formula	space group	functional	result
CsInI2	R-3m, rhombohedral	PET-MAD-S 1.6 (machine-learned potential)	unit-cell volume (hexagonal axes, 12 atoms) 593.8 Å³
BAs (boron arsenide)	P-6m2, hexagonal	LDA	unit-cell volume (Z = 2) 70.48 Å³
MgCuSSe	P3m1, trigonal	LDA	unit-cell volume (4 atoms) 82.39 Å³
CrB4 (chromium tetraboride)	Immm, orthorhombic	PET-OMat-S (machine-learned potential)	unit-cell volume (10 atoms) 74.21 Å³
LiTlSnSb2	P-4m2, tetragonal	MACE-MPA-0 (machine-learned potential)	unit-cell volume (Z = 1) 180.2 Å³; volume per atom 36.05 Å³
CeFe8Ni4	C2/m, monoclinic	r2SCAN	unit-cell volume 335.9 Å³; number of formula units Z 2; volume per atom 12.92 Å³
Hg2Sb2Te3	R-3m	r2SCAN+rVV10	unit-cell volume (hexagonal axes, 21 atoms) 641.6 Å³; volume per atom 30.55 Å³
FePtPd3Ir3	Pmm2, orthorhombic	SevenNet-0 (machine-learned potential)	unit-cell volume 116.1 Å³; number of formula units Z 1; volume per atom 14.51 Å³
LiZnN	F-43m	PET-MAD-S 1.6 (machine-learned potential)	unit-cell volume 115.6 Å³; number of formula units Z 4
AsNO	Cc, monoclinic	MACE-MPA-0 (machine-learned potential)	unit-cell volume 193.4 Å³; number of atoms in the cell 12
MoZn3	Pmm2, orthorhombic	PET-OMAD-S (machine-learned potential)	unit-cell volume (4 atoms) 57.02 Å³
La2MnVO6	R-3, rhombohedral	r2SCAN+rVV10	unit-cell volume (hexagonal axes, 30 atoms) 363.6 Å³
HfCuSi	Pnma, orthorhombic	PBEsol	unit-cell volume (Z = 4) 177.2 Å³
K5PtAuO2	P4/mmm, tetragonal	r2SCAN	unit-cell volume 255.1 Å³; number of atoms in the cell 9; volume per atom 28.34 Å³
TaNbHfN3	Amm2, orthorhombic	PBEsol	unit-cell volume 131.3 Å³; number of formula units Z 2
Ti3AlC	Pm-3m	WC	unit-cell volume (Z = 1) 71.66 Å³
Al4GeO8	C2/m	MACE-MPA-0 (machine-learned potential)	unit-cell volume 265.5 Å³; number of atoms in the cell 26
SrSO4 (strontium sulfate)	P2_12_12_1, orthorhombic	HSE06	unit-cell volume 345.8 Å³; number of atoms in the cell 24
Y3TlZnP4	P-43m	PBE	unit-cell volume (Z = 1) 272.0 Å³
KScTe2	R3m, rhombohedral	r2SCAN+rVV10	unit-cell volume (hexagonal axes) 385.7 Å³; number of formula units Z 3; volume per atom 32.14 Å³
YScNb2O8	P2, monoclinic	MACE-MPA-0 (machine-learned potential)	unit-cell volume 151.8 Å³; number of formula units Z 1
CsZnInP2	C2/m, monoclinic	PET-OMat-S (machine-learned potential)	unit-cell volume (Z = 4) 583.2 Å³; volume per atom 29.16 Å³
Sc8Zr2ZnHg	I4/mmm, tetragonal	BEEF-vdW	unit-cell volume (24 atoms) 551.7 Å³
Mn2Co3Pt2Ni	I-4m2, tetragonal	PBEsol	unit-cell volume (Z = 2) 188.6 Å³
Ga4Te2SeS	Pm	SevenNet-l3i5+D3(BJ) (machine-learned potential)	unit-cell volume (8 atoms) 216.6 Å³
galena (lead(II) sulfide)	-	BLYP	unit-cell volume (Z = 4) 229.6 Å³
Ta4V2MnFe	P4/mmm, tetragonal	SevenNet-0 (machine-learned potential)	unit-cell volume 237.9 Å³; number of formula units Z 2
KNiVSe3	Cmcm, orthorhombic	r2SCAN	unit-cell volume 535.0 Å³; number of formula units Z 4; volume per atom 22.29 Å³
Cs3Lu2Cl9	R-3c, rhombohedral	r2SCAN	unit-cell volume (hexagonal axes, 84 atoms) 2685 Å³
Mg2Sc2N2SO	I4/mmm	MACE-MPA-0 (machine-learned potential)	unit-cell volume (16 atoms) 195.6 Å³; volume per atom 12.23 Å³
MgCu2O3	Cmc21	PBEsol	unit-cell volume 274.9 Å³; number of atoms in the cell 24
Nd2O2(CN2) (neodymium dioxymonocyanamide)	P-3m1, trigonal	r2SCAN+rVV10	unit-cell volume 109.1 Å³; number of atoms in the cell 7